Calculations on Mg(Al)-Cu(i) in alpha-aluminum oxide with HSE06 (remark: Mg_Al–Cu_i can rearrange into a lower defect) yield an E_bind (positive means attraction) for Fermi energy at mid-gap of 0.66 eV and an E_bind (positive means attraction) for neutral pair from neutral constituents of 7.68 eV.

With HSE06, we obtain for Si(Hf)-O(i) in ferroelectric orthorhombic hafnia an E_bind (positive means attraction) for Si(Hf)^{1+} + O(i)^{0} → (Si(Hf)-O(i))^{1+} of 1.20 eV, an E_bind (positive means attraction) for Si(Hf)^{0} + O(i)^{0} → (Si(Hf)-O(i))^{0} of 0.97 eV and an E_bind (positive means attraction) for Si(Hf)^{0} + O(i)^{2-} → (Si(Hf)-O(i))^{2-} of 1.03 eV.